{"formula": "Cr3LuSe6", "sg": "R-3, rhombohedral", "xc": "r2SCAN+rVV10", "energy separation between spin-up and spin-down conduction band minima [eV]": 0.78}